compound	space group	functional	unit cell volume (hexagonal axes, Z = 3) [Å³]
Ni2 Y1 Zn1	R-3m	SevenNet-l3i5 (machine-learned potential)	203.1